compound & space group & case & theory & result \\
\hline
Fe$_3$Co$_3$Cu$_4$ & P3m1, trigonal & cell parameters taken from Fe$_3$Co$_3$Pd$_4$ & HSE06 & DOS within ~0.2 eV of E$_F$ 0.324 states/eV per atom; spin polarization around the Fermi energy -29.26 %; highest spin moment of any atom 3.337 Bohr magnetons \\
Mg$_6$Rh$_2$Pt & P$\bar{3}$m1, trigonal & (0001) biaxial strain, ε$_∥$ = +2%, ε$_⊥$ = 0 & SCAN & DOS within ~0.2 eV of E$_F$ 0.289 states/eV per atom \\
Ir & - & applied [110]–[001] shear of +1.5% & r2SCAN & DOS within ~0.2 eV of E$_F$ 0.896 states/eV per atom; ⟨v$_F$⟩ 8.000 10⁵ m/s; energy relative to the unstrained structure 2.770 meV per atom; τ 4.179 GPa \\
CaPtSiGe$_2$ & I4mm, tetragonal & - & LDA & DOS within ~0.2 eV of E$_F$ 0.326 states/eV per atom \\
CrB-type VB & Cmcm & -2.4% uniaxial strain along [010] & LAK & DOS within ~0.2 eV of E$_F$ 0.279 states/eV per atom; ⟨v$_F$⟩ 3.973 10⁵ m/s; energy relative to the unstrained structure 11.61 meV per atom; stress along the uniaxial loading direction (positive for tension) -16.76 GPa \\
Y$_2$O & P$\bar{3}$m1, trigonal & cell parameters taken from Sc$_2$O & PBEsol & DOS within ~0.2 eV of E$_F$ 0.899 states/eV per atom; ⟨v$_F$⟩ 2.553 10⁵ m/s; shear modulus (VRH average) 35.64 GPa; isotropic Young's modulus in the Voigt–Reuss–Hill (VRH) scheme 100.5 GPa; single-crystal elastic constant C11 299.6 GPa; single-crystal elastic constant C12 125.0 GPa \\
ZrMoS$_2$Te$_2$ & P$\bar{6}$m2, hexagonal & cell parameters taken from TiMoS$_2$Te$_2$ & HSE12 & DOS within ~0.2 eV of E$_F$ 0.467 states/eV per atom \\
Y$_6$AlGaN$_2$ & Fm$\bar{3}$m, cubic & applied [110]–[001] shear of +2.25% & r²SCAN+SOC & DOS within ~0.2 eV of E$_F$ 0.384 states/eV per atom; energy relative to the unstrained structure 2.314 meV per atom; τ 1.532 GPa \\